DFT results

Calculations on LaHo3(OH)12 (P-6) with r2SCAN yield a cell volume of 248.4 Å³ and a number of formula units Z of 1.